Calculated properties

compound	space group	method	result
Cs3Au3P2	R-3m	PBEsol	unit cell volume (hexagonal axes, Z = 3) 740.9 Å³; volume per atom 30.87 Å³
K2RhNp3O12	P1	r²SCAN+U	unit cell volume 317.5 Å³; number of atoms in the cell 18; volume per atom 17.64 Å³
rock-salt TaC	Fm-3m	r2SCAN	unit cell volume 88.85 Å³; number of atoms in the cell 8
Mg2CoZn2Cd	C2/m	r²SCAN+rVV10	unit cell volume 197.7 Å³; number of atoms in the cell 12; volume per atom 16.47 Å³
Mn4Pd3Ni	I4/mmm	rVV10	unit cell volume 235.3 Å³; number of formula units Z 2
TiTaRu2	P4/mmm	r2SCAN	unit cell volume (4 atoms) 60.13 Å³
CO2	Fm-3m	LDA	unit cell volume 83.76 Å³; number of formula units Z 4
domeykite (Cu3As)	-	r2SCAN	unit cell volume 876.8 Å³; number of formula units Z 16
CaNi4GeP2	P4/mmm	r²SCAN+rVV10	unit cell volume 108.9 Å³; number of atoms in the cell 8; volume per atom 13.61 Å³
LiCu2VSeS3	Cm	PBEsol	unit cell volume (16 atoms) 340.6 Å³
RuRh3	P63/mmc	PET-OMat-S (machine-learned potential)	unit cell volume (Z = 2) 112.0 Å³
Pd4Pt7Cu	P-3m1	r2SCAN	unit cell volume 178.4 Å³; number of atoms in the cell 12; volume per atom 14.87 Å³